DFT results

FeCoAlSi in Pmmm was studied in DFT (r2SCAN), where its bulk modulus equals 229 GPa. trigonal Ni3GeO5 in No. 162 was studied in r2SCAN+U, where its bulk modulus equals 111 GPa. monoclinic Sr3Au2Ge2 in No. 12 was studied in DFT (r2SCAN), where its bulk modulus equals 47 GPa. Within DFT (r2SCAN), rhombohedral In6WO12 in No. 148 (treated as non-magnetic) is found to have a bulk modulus of 174 GPa. orthorhombic Ti3Al5 in No. 47 was studied in DFT (r2SCAN), where its bulk modulus equals 118 GPa. L12 TiPd3 was studied in DFT (r2SCAN), where its bulk modulus equals 199 GPa. triclinic Ag2SbTe5 in No. 2 was studied in r2SCAN+rVV10, where its bulk modulus equals 55 GPa. Within DFT (r2SCAN), tetragonal PtCuGa4 in No. 123 is found to have a bulk modulus of 108 GPa.